Crystal, Symmetry, System, measured, Theory, Result
Sc6AsN5, P31m, "+1% biaxial strain in the (0001) plane, other dimensions held", -, HSE06, calculated band gap 2.74 eV
Al2CS, I-42d, -, -, r2SCAN, bulk over shear modulus 1.62; longitudinal sound speed 9.08 km/s; transverse sound speed 5.28 km/s; mean sound speed 5.86 km/s; Debye temperature 704 K; minimum lattice thermal conductivity 1.8 W/(m K)
tungstic oxide, P2/c, -, WO3 (P21/c): density = 7.16 g/cm³ (specific gravity), r2SCAN+U, density 6.74 g/cm³; energy above competing phases 7 meV/atom
Mn7Fe, Fm-3m, -, -, r2SCAN, magnetisation 1.19 T; spin polarisation at Fermi level -84 %
LaPt4Cu, P-6m2, -, -, r2SCAN, states at the Fermi level per eV per atom of its element (La 5d) 0.31; states at the Fermi level per eV per atom of its element (La 4f) 0.047; states at the Fermi level per eV per atom of its element (Pt 5d) 0.93; states at the Fermi level per eV per atom of its element (Cu 3d) 0.30
(010)-oriented TiNb5C5 surface, C2/m, "top layer TiNb5C5, then TiNb5C5", -, r2SCAN, surface energy 1.80 J/m2
ordered Ba0.25Sr0.75Mg2, P3m1, -, -, r2SCAN, states at the Fermi level per eV per atom of its element (Ba 5d) 1.25; states at the Fermi level per eV per atom of its element (Sr 4d) 1.02
Pd4Pt3Cu2, C2/m, -, -, r2SCAN, states at the Fermi level 1.31 per eV per atom
RbCuPuCl5, C2/c, -, -, r2SCAN+rVV10, calculated band gap 0.90 eV
Pt9Ga3B4, P-62c, -, -, r2SCAN, "electrons per atom (filled shells, B 2p) 2.5; band centre from the Fermi level (filled shells, B 2p) -5.34 eV"
Ca3ScPt4, P4/mmm, -, -, r2SCAN, absorption of a small sphere in water (400 to 700 nm) 33 μm²/μm³; absorption of a small sphere in water (700 to 1350 nm) 3.2 μm²/μm³
BaAg2TiSe3S, P1, -, -, r2SCAN+rVV10 and r2SCAN, largest longitudinal e 0.29 C/m²; largest longitudinal d 10.4 pC/N; largest shear d 28.8 pC/N; size of hydrostatic d 3.4 pC/N; largest longitudinal g 70.6 mV m/N; largest thickness coupling k2 0.9 %
AgMgInSe3, Cm, -, -, r2SCAN+rVV10, electron density of states mass 0.14 m_e; effective density of conduction states at 300 K 1.3e+18 per cm³; distance to the next conduction band 2.25 eV; hole mass 0.78 m_e; hole density of states mass 2.1 m_e; effective density of valence states at 300 K 7.4e+19 per cm³
NaPH2, Imm2, -, -, HSE06, energy of formation -0.22 eV/atom
MgCdGe2As4, I-4, "Ge on Mg's site, in the growth that favours it most", -, r2SCAN+rVV10 with HSE06 band edges, formation energy with Fermi level in mid gap 1.01 eV
HfSiO4, I41/amd, N on O's site next to Ti on Hf's site, -, r2SCAN, transition level above valence band (+3/+2) 0.07 eV; transition level above valence band (+2/+1) 0.53 eV; transition level above valence band (+1/0) 0.78 eV; transition level above valence band (0/-1) 1.46 eV; transition level above valence band (-1/-2) 4.39 eV; transition level above valence band (-2/-3) 6.23 eV